DFT results

| crystal | symmetry | case | functional | remark | result | lab value |
|---|---|---|---|---|---|---|
| hexagonal AuAg$_{2}$Pd | P$\bar{6}$m2 | - | DFT (PBEsol) | - | lowest optical phonon at the zone centre (negative if imaginary) 44.66 cm⁻¹; resistivity from phonons at 300 K (in the basal plane) 2.586 μΩ cm; resistivity from phonons at 300 K (along c) 3.200 μΩ cm; electron-phonon coupling constant λ 0.136; electrons' mean free path at 300 K 37.96 nm | - |
| ordered GeS$_{0.5}$Se$_{0.5}$ | - | freestanding sheet, in-plane strain: +0.5%, biaxial | DFT (PBE) | doubtful: it relaxed to a cell whose proportions differ from the given one's by over 8% | lowest optical phonon at the zone centre (negative if imaginary) 73.88 cm⁻¹ | - |
| PbSb2O6-type strontium metaantimonate | - | - | PET-OMat-S (machine-learned potential) | - | lowest optical phonon at the zone centre (negative if imaginary) 113.4 cm⁻¹; mean lattice thermal conductivity at 300 K 8.194 W/(m K); lattice thermal conductivity across the c axis at 300 K 10.42 W/(m K); lattice thermal conductivity along the c axis at 300 K 3.743 W/(m K); mean lattice thermal conductivity at 300 K with a single isotope of each element 8.242 W/(m K) | - |
| Mo2IrCu | Pmm2 | - | DFT (PBEsol) | - | lowest optical phonon at the zone centre (negative if imaginary) 113.1 cm⁻¹ | - |
| CaF2-type cobalt disilicide | - | +0.75% uniaxial strain parallel to [001] | DFT (PBEsol) | - | lowest optical phonon at the zone centre (negative if imaginary) 331.9 cm⁻¹; resistivity from phonons at 300 K (in the basal plane) 9.234 μΩ cm; resistivity from phonons at 300 K (along c) 9.011 μΩ cm; electron-phonon coupling constant λ 0.379; electrons' mean free path at 300 K 10.74 nm | unstrained CoSi2 (Fm-3m): resistivity = 15 μΩ cm (single crystal, 298 K, high residual resistivity from defects) |
| CsCl-type ZrRu | - | biaxially strained by +3% in the (001) plane, cell otherwise fixed | PET-MAD-S 1.6 (machine-learned potential) | - | lowest optical phonon at the zone centre (negative if imaginary) 146.8 cm⁻¹ | - |
| rhombohedral Ti$_{3}$Ta$_{3}$Al$_{2}$ | R32 | - | DFT (PBEsol) | - | lowest optical phonon at the zone centre (negative if imaginary) 74.88 cm⁻¹ | - |
| trigonal AuCu$_{2}$In | P$\bar{3}$m1 | - | DFT (PBEsol) | - | lowest optical phonon at the zone centre (negative if imaginary) 64.31 cm⁻¹ | - |
| trigonal BaMg$_{2}$Sb$_{2}$ | P$\bar{3}$m1 | biaxial ε$_{∥}$ = +1.6%, (0001) plane | DFT (PBEsol) | - | lowest optical phonon at the zone centre (negative if imaginary) 68.69 cm⁻¹; mean lattice thermal conductivity at 300 K 5.608 W/(m K); lattice thermal conductivity across the c axis at 300 K 5.950 W/(m K); lattice thermal conductivity along the c axis at 300 K 4.922 W/(m K); mean lattice thermal conductivity at 300 K with a single isotope of each element 5.700 W/(m K) | - |
| hexagonal molybdenum phosphide | - | - | PET-OMAD-S (machine-learned potential) | - | lowest optical phonon at the zone centre (negative if imaginary) 397.0 cm⁻¹ | - |
| TiRhCoAl | P4mm | - | DFT (PBEsol) | - | lowest optical phonon at the zone centre (negative if imaginary) 162.8 cm⁻¹ | - |
| tetragonal CaGaC | P4/nmm | - | SevenNet-l3i5 (machine-learned potential) | - | lowest optical phonon at the zone centre (negative if imaginary) 77.11 cm⁻¹ | - |